Simulation summary

We ran perturbation theory for the dielectric response (r²SCAN) on BaCu$_{2}$S$_{2}$ (space group I4/mmm) and found that its electronic dielectric constant used for the polaron calculation is 8.46.

When BaY2Te4 (space group Pnma) is calculated with perturbation theory for the dielectric response (r²SCAN), the electronic dielectric constant used for the polaron calculation is 7.52.

When Mg$_{2}$P$_{2}$Se$_{6}$ (space group P$\bar{3}$1m) is calculated with perturbation theory for the dielectric response (r²SCAN), the electronic dielectric constant used for the polaron calculation is 5.95.